DFT results

Crystal & Space group & Theory & Volume of the unit cell [Å³] & Number of atoms in the cell & Volume per atom [Å³] \\
\hline
MgZn & Fd$\bar{3}$m & r2SCAN & 275.2 & 16 & 17.20 \\